Computed values

Compound & Space group & System & Functional & Remark & Result \\
\hline
ordered Mg$_{0.75}$Zn$_{0.25}$O & R-3m, rhombohedral & at 300 K & r2SCAN & - & ω at 50% κ$_{ph}$ accumulation 143 cm^-1; ω at 90% κ$_{ph}$ accumulation 390 cm^-1 \\
In3GaN4 & Cm & N on In's site, site 2a at 0 0 0, in equilibrium with the phases into which the crystal would decompose & r2SCAN with HSE06 band edges & further charges may be stable & formation energy at the VBM for charge state +2 3.74 eV; formation energy at the VBM for charge state +1 4.72 eV \\
Sn$_2$Ag$_4$MgSr & R-3m, rhombohedral & - & r2SCAN & - & reflectivity for light of wavelength 450 nm 56 %; reflectivity for light of wavelength 550 nm 58 %; reflectivity for light of wavelength 633 nm 56 %; reflectivity for light of wavelength 650 nm 56 % \\
ordered Hf$_{0.5}$Zr$_{0.5}$Fe & Fm-3m, cubic & - & r2SCAN & - & number of electrons in occupied 5d states per Hf atom 3.1; normalized first moment of the occupied Hf 5d projected density of states about E$_F$ -2.16 eV; number of electrons in occupied 4d states per Zr atom 3.2; normalized first moment of the occupied Zr 4d projected density of states about E$_F$ -2.21 eV; number of electrons in occupied 3d states per Fe atom 6.9; normalized first moment of the occupied Fe 3d projected density of states about E$_F$ -1.51 eV \\